First-principles data

compound	space group	theory	density of states at the Fermi level [per eV per atom]
AuNb4P2S20	C2/c	r²SCAN+rVV10	0.12
Cu8InMg3	R3m	r²SCAN	0.40
Ga2Sn	Fd-3m	r²SCAN	0.45
CrCuSe4	P21/c	r²SCAN	0.26
Ca3Pd2Sb2	Pbcm	r²SCAN	0.19
HfPd2Sc	Fm-3m	r²SCAN	0.84
KSrPtO3	C2/m	r²SCAN	0.45
LaY3	Cmcm	r²SCAN	1.05